Simulation summary

crystal & space group & functional & result \\
\hline
Ca5AsP7 & Cm & PET-OMAD-S+D3(BJ) (machine-learned potential) & volume of the conventional unit cell (26 atoms) 547.5 Å³ \\
defect chalcopyrite HgGa2S4 & I-4 & r2SCAN & volume of the conventional unit cell 320.2 Å³; number of atoms in the cell 14 \\
AgAuIn2 & P-3m1 & OFR2 & volume of the conventional unit cell 88.38 Å³; number of atoms in the cell 4 \\
Sc4InN5 & C2/m & PET-OMat-S (machine-learned potential) & volume of the conventional unit cell (20 atoms) 236.4 Å³ \\
Hf2FeMg & P4/mmm & LDA & volume of the conventional unit cell (Z = 1) 72.02 Å³ \\
Co4Fe3Ni & P-4m2 & PBEsol & volume of the conventional unit cell 85.60 Å³; number of formula units Z 1 \\
MnP-type ruthenium monophosphide & - & PBEsol & volume of the conventional unit cell 105.2 Å³; number of formula units Z 4 \\
SrGeCl6 & R-3m & PET-MAD-S 1.6 (machine-learned potential) & volume of the conventional unit cell (hexagonal axes) 708.2 Å³; number of formula units Z 3 \\
TaNbS8 & P422 & r2SCAN & volume of the conventional unit cell 188.5 Å³; number of formula units Z 1 \\
Mg2PbZnS4 & P3m1 & PBEsol & volume of the conventional unit cell (8 atoms) 192.5 Å³ \\
Al2(CN2)3 & R-3c & r2SCAN & volume of the conventional unit cell (hexagonal axes) 700.9 Å³; number of atoms in the cell 66 \\
TiWO5 & Amm2 & PET-OMat-S (machine-learned potential) & volume of the conventional unit cell 188.2 Å³; number of atoms in the cell 14 \\